DFT results

[HSE06 hybrid DFT] CsCuF5 (C2/m), on the lattice of CsAgF5: min. optical phonon freq. at Γ (imag. as negative) = 24.79 1/cm